## SrCuPuS4 (P2_1/m, no. 11)
r²SCAN results
μ_0M_s: 0.33 T
P(EF): 77 %

## FrZnNiF6 (Imma)
r2SCAN+U results
computed lowest direct bandgap: 1.13 eV
computed band gap including spin-orbit coupling: 1.11 eV

## Pb6GeSi5 (P3m1, no. 156)
DFT-LDA results
N(E) within ~0.4 eV of EF: 0.332 states/eV per atom

## AlHS (R3m, no. 160), (0001) surface
r2SCAN+rVV10 results
specific surface energy: 0.1 J m⁻²

## LaPd3Si (Imma, no. 74)
r²SCAN results
Fermi-level DOS projected onto La 5d orbitals (per eV per La atom): 0.58
Fermi-level DOS projected onto La 4f orbitals (per eV per La atom): 0.054
Fermi-level DOS projected onto Pd 4d orbitals (per eV per Pd atom): 0.23
Fermi-level DOS projected onto Si 3p orbitals (per eV per Si atom): 0.64

## Tl2CuCoF6 (I4/mmm, no. 139)
r2SCAN+U results
ΔE_hull: 18 meV per atom
crystal density: 7.62 g/cm^3
E_form (SOC): -2.009 eV/atom

## TlCu3O2 (P2, no. 3), at 5 GPa
r²SCAN results
lowest q = 0 optical phonon frequency ν_opt (minus sign if imaginary): 16.53 cm^-1

## EuAsO3 (P21/m)
r²SCAN results
net magnetic moment μ: 1.2 μ_B/atom

## Sr2Zn3Al5 (Ibam, no. 72)
r²SCAN results
ε2^inter(0.5 eV): 33
ε2^inter(0.75 eV): 23
ε2^inter(1 eV): 14
ε2^inter(1.25 eV): 12
ε2^inter(1.5 eV): 20
ε2^inter(2 eV): 23

## MgHfN2 (Pnma, no. 62), at 300 K
r²SCAN results
intragranular κ_lat along the a axis (grain size 100 nm): 7.3 W/m-K
grain-interior phonon thermal conductivity parallel to b at 100 nm grain size: 16 W/m-K
κL ∥ c (within one 100 nm grain): 5.2 W/m-K

## LaRhAg (Pmma)
r²SCAN results
real part of the relative permittivity at 633 nm: -0.08
ε″(633 nm): 21

## MgZn6Ga2 (Immm, no. 71)
r²SCAN results
ε2^inter(0.5 eV): 167
ε2^inter(0.75 eV): 122
ε2^inter(1 eV): 89
ε2^inter(1.25 eV): 67
ε2^inter(1.5 eV): 45
ε2^inter(2 eV): 22

## AlGaAs2(100) (P-4m2) [zincblende (110)]/BaTi2O5(10-1) (C2) interface
r2SCAN+rVV10 results
separation work: 1.30 J m⁻²
closest atomic contact across the interface: 1.81 Å
interface dipole: 0.94 eV

## Nb2Ru3Si2 (R3m, no. 160)
HSE06 with spin–orbit coupling results
intrinsic σ/τ at 600 K: 0.015 ×10¹⁸ per Ω m s
intrinsic σ/τ at 900 K: 0.25 ×10¹⁸ per Ω m s

## (H3O)Cl (R3m, no. 160)
r2SCAN+rVV10 results
me* (DOS): 0.42 m_e
electron effective density of states (Nc) at 300 K: 6.9e+18 per cm³
energy of the next conduction band above the lowest one: 3.61 eV
hole eff. mass: 2.3 m_e
hole DOS effective mass: 2.2 m_e
VB effective density of states at 300 K: 8.4e+19 per cm³

## Ba2ZrSe4 (I4/mmm, no. 139)
r2SCAN+rVV10 results
ΔE_hull: 47 meV per atom
cohesive energy per atom: 5.08 eV/atom
crystal density: 5.18 g/cm^3

## Ca3LaIr8 (P3m1, no. 156)
r²SCAN results
compression modulus: 184 GPa

## LaIr4In6 (I-42m)
r²SCAN results
computed band gap including spin-orbit coupling: 0.00 eV

## Er3Fe4Ge4 (Immm)
r²SCAN results
highest spin magnetic moment μ_spin in any atom-centred sphere with 4f moments left out: 2.63 Bohr magnetons
E(best non-AM order) − E(best AM order): -191 meV per magnetic atom

## cubic BAs (F-43m), temperature: 300
HSE results
lattice thermal conductivity along the c axis at 300 K (BTE, HSE06): 1572.22 W/m-K
measured: thermal conductivity 1160 W/(m K) (zincblende, single crystal, 298 K, natural boron, highest of many spots, time-domain thermoreflectance)

## Cs2KYH6 (Fm-3m, no. 225)
r2SCAN+U ΔSCF, scaled to measurement results
est. first 4f-to-5d transition energy of Ce(III) in absorption: 2.14 eV

## Sr2SnO4 (Cmce, no. 64), In at the Sn position, 1 in 4
AM05 results
total spin moment per cell: 1 Bohr magnetons
largest single-site spin moment (m_max): 0.151 Bohr magnetons

## Na2CdOTe (P4/mmm)
r²SCAN results
Vzz at the O nucleus: 12.1 ×10²¹ V/m²
EFG asymmetry (O): 0.00
magnitude of CQ(O): 7.51 MHz
highest-frequency O NQR line: 2.25 MHz
Vzz at the Te nucleus: -27.2 ×10²¹ V/m²
EFG asymmetry (Te): 0.00

## BeP2 (P4_12_12, no. 92), free holes
HSE06 with spin–orbit coupling results
Seebeck coefficient (1e+18 cm⁻³ doping, 900 K): 706 μV/K
Seebeck coefficient (1e+19 cm⁻³ doping, 900 K): 508 μV/K
Seebeck coefficient (1e+20 cm⁻³ doping, 900 K): 314 μV/K
Seebeck coefficient (1e+21 cm⁻³ doping, 900 K): 149 μV/K